Calculated properties

Compound, Symmetry, Theory, Result
NpPS4, I41/acd, r²SCAN, ab-plane effective electron mass 7.0 m_0; effective mass of electrons along the crystallographic c axis 8.8 m_0
Li2PrIrH8, P-3m1, r²SCAN, ab-plane effective electron mass 0.71 m_0; effective mass of electrons along the crystallographic c axis 0.50 m_0
tetragonal FrLiMgSe₂, I-4m2, r2SCAN+rVV10, ab-plane effective electron mass 0.22 m_0; effective mass of electrons along the crystallographic c axis 0.24 m_0
TlBi(SO4)2, R-3, r²SCAN, ab-plane effective electron mass 1.4 m_0; effective mass of electrons along the crystallographic c axis 0.94 m_0
Ba3ZnTa2O9, P-3m1, r²SCAN, ab-plane effective electron mass 0.89 m_0; effective mass of electrons along the crystallographic c axis 1.6 m_0
K3SnIrCl8, Pmn21, r2SCAN+rVV10, electron effective mass along a 1.6 m_0; effective electron mass in the b direction 2.4 m_0; effective mass of electrons along the crystallographic c axis 4.6 m_0
monoclinic RbNa₂InBr₄, P2/m, r2SCAN+rVV10, electron m* at 17° relative to the a–b plane normal 0.51 m_0; effective electron mass in the b direction 0.72 m_0; me* at 17° from a 1.5 m_0
orthorhombic K₂InCl₃, Pmmn, r2SCAN+rVV10, electron effective mass along a 0.82 m_0; effective mass of electrons along the crystallographic c axis 1.3 m_0; effective electron mass in the b direction 7.7 m_0
monoclinic CoPdCl₄, C2/c, r2SCAN+U+rVV10, me* at 7° from a 0.90 m_0; effective electron mass in the b direction 5.5 m_0; electron m* at 7° relative to the a–b plane normal 7.6 m_0
triclinic KH₂PO₄, P-1, r²SCAN, electron m* at 7° relative to [01−1] 0.51 m_0; electron m* at 8° relative to [011] 0.53 m_0; me* at 3° from a 0.54 m_0
rhombohedral Rb₂AuI, R-3m, r2SCAN+rVV10, ab-plane effective electron mass 0.46 m_0; effective mass of electrons along the crystallographic c axis 0.78 m_0
triclinic K₂U₃O₈(IO₃)₄, P-1, r²SCAN, electron effective mass along a 13 m_0
TlCu2TaS4, Ama2, r²SCAN, electron effective mass along a 0.99 m_0; effective electron mass in the b direction 1.1 m_0; effective mass of electrons along the crystallographic c axis 2.8 m_0
orthorhombic CsCdInF₆, Imma, r²SCAN, effective electron mass in the b direction 0.53 m_0; electron effective mass along a 0.53 m_0; effective mass of electrons along the crystallographic c axis 0.54 m_0
triclinic BaFe(CO₃)₂, P-1, r2SCAN+U, electron m* at 3° relative to [1−10] 10 m_0; electron m* at 2° relative to [110] 20 m_0; electron m* at 3° relative to the a–b plane normal 44 m_0
Rb2Sc2NpSe6, C2/m, r2SCAN+rVV10, electron effective mass along a 2.6 m_0; effective electron mass in the b direction 3.9 m_0